When LaYIr₂P₂O₂ in P4mm, #99 is calculated with DFT (r2SCAN), the elastic modulus c11 is 269 GPa, the elastic modulus c12 is 116 GPa, the elastic modulus c13 is 74.3 GPa, the elastic modulus c33 is 149 GPa, the elastic modulus c44 is 37.0 GPa and the elastic modulus c66 is 117 GPa.
We ran r2SCAN+U on SrZn₂MnF₈ in I-4, #82 and found that its NN Zn–F separation is 1.92 Å, its NN Mn–F separation is 2.24 Å and its NN Sr–F separation is 2.42 Å.
We ran DFT (r2SCAN) on Sr₂LaTaO₆ in P2₁/c, #14 and found that its m*_DOS (electrons) is 0.94 m_0, its 300 K effective density of conduction-band states NC is 2.3e+19 per cm³, its energy separation to the next conduction band is 0.12 eV, its hole effective mass mh* is 5.7 m_0, its density of states effective mass of holes is 12 m_0 and its valence band effective density of states Nv at 300 K is 1e+21 per cm³.
We ran DFT (r2SCAN) on Nb₄Al₂CN in P-3m1, #164 and found that its average Bader charge of Nb is 0.96 e, its average Bader charge of Al is -0.18 e, its average Bader charge of C is -1.80 e and its average Bader charge of N is -1.70 e.
When As₄Te₃ in R-3m, #166 is calculated with SevenNet-l3i5 (machine-learned potential), the elastic constant C44 is 10.92 GPa, the νH is 0.306, the polycrystalline P-wave velocity is 2.519 km/s, the polycrystalline transverse sound velocity is 1.331 km/s and the Debye characteristic temperature from elastic data is 146.3 K.
We ran HSE06+SOC on free holes in BaSrMgAsP in Cmc2₁, #36 and found that its (PF/τ)_max (300 K) is 6.8 ×10¹⁰ W/(m K² s), its (PF/τ)_max (600 K) is 18 ×10¹⁰ W/(m K² s) and its (PF/τ)_max (900 K) is 29 ×10¹⁰ W/(m K² s).
We ran r2SCAN+rVV10, from the Fermi surface on Sn₄As₃ in R-3m, #166 and found that its average Drude plasma frequency is 5.08 eV.
We ran DFT (r2SCAN) on SrScBS₄ in P2₁/m, #11 and found that its 3d orbital population per Sc atom (occupied states) is 1.5, its 2p orbital population per B atom (occupied states) is 2.3, its 3p orbital population per S atom (occupied states) is 4.8 and its centroid of the occupied S 3p PDOS (E_VBM = 0) is -2.86 eV.
We ran r2SCAN+U+rVV10 shifted to the HSE06 gap on RbLi₂MnCl₆ in P1, #1 and found that its theoretical offset of the absorption onset above the band gap is 0.17 eV, its direct absorption onset at α = 10 μm⁻¹ is 2.14 eV, its 589 nm absorption coefficient due to k-conserving transitions is 7.3 per μm and its limiting efficiency of a 0.5-micrometre-thick solar cell based on the direct absorption spectrum is 18.2 %.
We ran LDA (VWN) on Ti₂ZnGe₃ in Amm2, #38 and found that its density of states N(E) averaged over approximately EF ± 0.2 eV is 0.520 states/eV per atom.
We ran HSE06+SOC on the interface of Si₁₋ₓGeₓ (x = 0.3125) with Si₁₋ₓGeₓ (x = 0.03125) on a (001) Si substrate and found that its ΔEc (Si₀.₉₆₈₇₅Ge₀.₀₃₁₂₅ relative to Si₀.₆₈₇₅Ge₀.₃₁₂₅) is -0.092 eV, its ΔEv (Si₀.₆₈₇₅Ge₀.₃₁₂₅ relative to Si₀.₉₆₈₇₅Ge₀.₀₃₁₂₅) is 0.294 eV, its theoretical band gap Eg of Si₀.₆₈₇₅Ge₀.₃₁₂₅ is 0.896 eV and its theoretical band gap Eg of Si₀.₉₆₈₇₅Ge₀.₀₃₁₂₅ is 1.097 eV.
When BaInCl₃ in P2₁/m, #11 is calculated with r2SCAN+rVV10, the E above hull is 60 meV/atom, the cohesive energy (E_coh) is 3.92 eV/atom and the mass density is 3.77 g/cm3.
We ran DFT (r2SCAN) on MnIr₃Al₂ in P4/mmm, #123 and found that its EFG tensor eigenvalue Vzz for Mn is 0.91 ×10²¹ V/m², its Mn-site field-gradient asymmetry parameter is 0.00, its magnitude of e²qQ/h at the Mn site is 7.30 MHz, its position of the highest-frequency peak in the manganese NQR spectrum is 2.19 MHz, its EFG tensor eigenvalue Vzz for Al is -0.17 ×10²¹ V/m² and its Al-site field-gradient asymmetry parameter is 0.00.
When ScZrCu₄Ga₂ in P-6m2, #187 is calculated with DFT (r2SCAN), the D(EF) is 0.35 per eV per atom.
We ran DFT (r2SCAN) on K3Ca2OsO6 in C2/m and found that its E above hull is 0.0 meV/atom, its cohesive energy (E_coh) is 4.76 eV/atom, its mass density is 4.55 g/cm3 and its heat of formation with spin-orbit effects included is -2.103 eV/atom.
We ran HSE06+SOC on NiP in Pbca, #61 and found that its Seebeck coefficient Sc of the undoped material at 300 K is 5 uV/K, its Seebeck coefficient Sc of the undoped material at 600 K is 12 uV/K and its Seebeck coefficient Sc of the undoped material at 900 K is 17 uV/K.
When the (100) surface plane of SrPtAuSn₂ in P4/nmm, #129 (SrPtAuSn₂ termination above SrPtAuSn₂) is calculated with DFT (r2SCAN), the outward relaxation of surface Sr atoms relative to the slab center is -0.22 Å, the outward relaxation of surface Pt atoms relative to the slab center is -0.22 Å and the outward relaxation of surface Au atoms relative to the slab center is -0.18 Å.
We ran DFT (r2SCAN) on Ta3Ru in Immm and found that its optical absorption per unit volume of a small spherical particle in water between 400 and 700 nm is 10 μm²/μm³ and its optical absorption per unit volume of a small spherical particle in water between 700 and 1350 nm is 3.5 μm²/μm³.
When AgCuCdGeSe₄ in I-4, #82 is calculated with r2SCAN+rVV10, the net spin moment is 0.00 μ_B/atom.
When P3221 SiO2(01-11) on Ia-3 Sc2O3(100) is calculated with r2SCAN+rVV10 with HSE06 band edges, the ΔEv (SiO₂ relative to Sc₂O₃) is -1.77 eV and the ΔEc (SiO₂ relative to Sc₂O₃) is 0.41 eV.
When Zr₂CoAu in Amm2, #38 is calculated with r2SCAN+SOC, the MCA constant is 1.28 MJ/m³ and the magnetocrystalline anisotropy (MCA) is 0.59 meV per magnetic atom.
When NbNiIn in I4mm, #107 is calculated with DFT (r2SCAN), the ε2^inter(3 eV) is 20 and the ε2^inter(5 eV) is 11.
We ran r2SCAN+rVV10 on YIn₂AlS₆ in C2/c, #15 and found that its conduction-band effective mass is 0.80 m_0.
We ran DFT (r2SCAN) on ordered PbSn₂Te₁.₅Se₁.₅ in C2/m, #12 and found that its average distance between Te and its 6 nearest neighbours is 3.182 Å and its average distance between Se and its 6 nearest neighbours is 3.081 Å.